First-principles data

According to r2SCAN, GaZnCo$_{2}$ (space group I4/mmm) has a volume per atom of 11.7 Å^3/atom. According to r²SCAN+SOC, CdCu$_{2}$GeTe$_{2}$S$_{2}$ (space group C2) (remark: The undoped crystal's own electrons and holes change the coefficient by 10 μV/K or more up to 10¹⁸ per cm³ at 600 K and up to 10¹⁹ at 900 K, and the second set's often at heavier doping and lower temperature too. Those values, of which some even have their sign reversed, hang on the gap, and on giving electrons and holes the same relaxation time. r2SCAN usually makes a gap too narrow. HSE06 gives these bands a gap of 0.97 eV) has a σ/τ in the direction of maximum conductivity at zero doping and T = 300 K of 0.00098 ×10¹⁸ per Ω m s, a σ/τ in the direction of maximum conductivity at zero doping and T = 600 K of 0.093 ×10¹⁸ per Ω m s, a σ/τ in the direction of maximum conductivity at zero doping and T = 900 K of 0.55 ×10¹⁸ per Ω m s, an undoped electrical conductivity over relaxation time along the second principal axis at 300 K of 0.00083 ×10¹⁸ per Ω m s, an undoped electrical conductivity over relaxation time along the second principal axis at 600 K of 0.085 ×10¹⁸ per Ω m s and an undoped electrical conductivity over relaxation time along the second principal axis at 900 K of 0.55 ×10¹⁸ per Ω m s. According to r2SCAN, NbHf$_{3}$C$_{2}$N$_{2}$ (space group R$\bar{3}$m) has a net magnetic moment μ of 0.00 μB per atom. At the HSE06 level, Li$_{2}$FeP$_{2}$O$_{8}$ (space group P$\bar{1}$) shows a calculated E$_{g}$ of 2.52 eV. According to r²SCAN+rVV10, C2H8Cl5Hg2N (space group P21/c) has an average Bader volume of N of 10.4 Å^3, an average Bader volume of H of 5.5 Å^3, an average Bader volume of Hg of 21.3 Å^3, an average Bader volume of C of 9.9 Å^3 and an average Bader volume of Cl of 30.9 Å^3. At the r²SCAN+rVV10 with HSE06 band edges level, Se on As's site in AgGa2AsSe2 (space group I-4m2) (in the growth that favours it most) shows a midgap formation energy of 0.35 eV. At the r2SCAN level, Zn$_{3}$PdRh$_{2}$Zr$_{3}$ (space group P$\bar{6}$2m) shows a Zr-4d N(E$_{F}$) per eV per Zr atom of 1.07, a Rh-4d N(E$_{F}$) per eV per Rh atom of 0.32, a Pd-4d N(E$_{F}$) per eV per Pd atom of 0.14 and a Zn-3d N(E$_{F}$) per eV per Zn atom of 0.011. At the DD-RSH-CAM level, H in an interstitial position in β-zirconium nitride bromide shows an E(-1/+1) - E$_{VBM}$ of 2.23 eV and an E$_{CBM}$ - E(-1/+1) of 0.67 eV. At the r²SCAN+U level, Mn2OF3 (space group Pnma) shows a volume per atom of 12.2 Å^3/atom. According to HSEsol, strontium thiogallate (space group Fddd) has a calculated direct gap E$_{g}$^dir of 3.90 eV. According to r²SCAN+rVV10, Tl8NpS6 (space group R-3) has a magnitude of the Np spin magnetic moment with spin-orbit coupling of 2.82 μB. At the HSE06 level, GdI4 (space group C2/m) shows a calculated E$_{g}$ of 2.34 eV. At the PBEsol level, InNiSr (space group Pnma) (remark: without LO-TO splitting) shows a highest optical phonon frequency at Γ of 161 cm^-1. At the r2SCAN level, RuFe$_{4}$Nb (space group F$\bar{4}$3m) shows a site-resolved magnetic moment (Nb) of -0.56 μB, a site-resolved magnetic moment (Fe) of 2.73 μB and a site-resolved magnetic moment (Ru) of 1.41 μB. According to r²SCAN+U, barium cerium niobate (space group I4/m) has an electron effective mass of 0.86 m₀. According to r2SCAN, Li2ZnGeS4 (space group Pna21) has an elastic stiffness constant C$_{11}$ of 78.1 GPa, an elastic stiffness constant C$_{12}$ of 37.1 GPa, an elastic stiffness constant C$_{13}$ of 25.3 GPa, an elastic stiffness constant C$_{22}$ of 65.4 GPa, an elastic stiffness constant C$_{23}$ of 26.9 GPa and an elastic stiffness constant C$_{33}$ of 87.9 GPa.